Computed values

GaV3O9 (C2/m) was studied in a learned potential, harmonic, on a structure that the potential relaxed and DFT didn't, where its edge ratio ν_high/ν_low of the lowest-lying vibrational band gap predicted by an ML potential (1 for a gapless spectrum) equals 1.05, its zero-point energy from a machine-learned potential equals 77.1 meV/atom and its harmonic lattice entropy at 298 K from ML force field phonons equals 229 J/(mol K).
Within r²SCAN, Pt4B (R-3m) is found to have an E_above_hull of 25 meV/atom, an energy of cohesion of 5.95 eV per atom, a N(EF) of 0.58 per eV per atom, a bare linear specific-heat coefficient γb of 6.90 mJ/(mol K²), a crystal density of 18.6 g/cc and a spin-orbit-corrected formation energy per atom of -0.140 eV per atom.
Within r²SCAN, B4CrNb (P6/mmm, #191) is found to have an E_above_hull of 0.0 meV/atom, an energy of cohesion of 6.36 eV per atom, a N(EF) of 0.24 per eV per atom, a bare linear specific-heat coefficient γb of 3.42 mJ/(mol K²) and a crystal density of 6.04 g/cc.
Ba2Ga4Ge3Zn (P-4m2, #115) was studied in r²SCAN, where its E_above_hull equals 70 meV/atom, its energy of cohesion equals 3.27 eV per atom, its N(EF) equals 0.26 per eV per atom, its bare linear specific-heat coefficient γb equals 6.2 mJ/(mol K²) and its crystal density equals 6.14 g/cc.
Al6PdRu5 (Immm, #71) was studied in r²SCAN, where its E_above_hull equals 2 meV/atom, its energy of cohesion equals 5.56 eV per atom, its N(EF) equals 0.61 per eV per atom, its bare linear specific-heat coefficient γb equals 17.2 mJ/(mol K²) and its crystal density equals 8.02 g/cc.
BaSc2Pd9 (R-3m) was studied in r²SCAN, where its E_above_hull equals 189 meV/atom, its energy of cohesion equals 4.48 eV per atom, its N(EF) equals 0.72 per eV per atom, its bare linear specific-heat coefficient γb equals 20.4 mJ/(mol K²) and its crystal density equals 9.04 g/cc.
Within r2SCAN+U, rhombohedral iron chlorine boracite (Fe3B7O13Cl) is found to have an entropy of lattice vibrations at 50 K of 10 J/(mol K), an entropy of lattice vibrations at 100 K of 55 J/(mol K), an entropy of lattice vibrations at 200 K of 166 J/(mol K), an entropy of lattice vibrations at 298 K of 276 J/(mol K), an entropy of lattice vibrations at 600 K of 564 J/(mol K) and an entropy of lattice vibrations at 1000 K of 830 J/(mol K).
When Sb4U3 (I-43d) is measured, the formation enthalpy is -451.9 kJ/mol (298.15 K, direct reaction calorimetry). Th3P4-type Sb4U3 was studied in r2SCAN+rVV10, where its E_above_hull equals 29 meV/atom, its energy of cohesion equals 4.76 eV per atom, its N(EF) equals 0.65 per eV per atom, its bare linear specific-heat coefficient γb equals 10.78 mJ/(mol K²), its crystal density equals 10.22 g/cc and its spin-orbit-corrected formation energy per atom equals -0.601 eV per atom.
FeNaP2Ru (F222, #22) (I-4m2 configuration) was studied in PBEsol+DMFT, where its Sommerfeld coefficient γ equals 10.595 mJ/(mol K²).
Within PBEsol+DMFT, BaRhRuSn2 (P4/nmm, #129) is found to have a Sommerfeld coefficient γ of 8.225 mJ/(mol K²).
Within r²SCAN, YMgPd2In4 (Amm2) is found to have an E_above_hull of 29 meV/atom, an energy of cohesion of 3.55 eV per atom, a N(EF) of 0.36 per eV per atom, a bare linear specific-heat coefficient γb of 6.80 mJ/(mol K²) and a crystal density of 7.60 g/cc.
Within r²SCAN, Ag4AlAu7 (P-3m1, #164) is found to have an E_above_hull of 53 meV/atom, an energy of cohesion of 3.34 eV per atom, a N(EF) of 0.27 per eV per atom, a bare linear specific-heat coefficient γb of 7.7 mJ/(mol K²), a crystal density of 14.73 g/cc and a spin-orbit-corrected formation energy per atom of -0.087 eV per atom.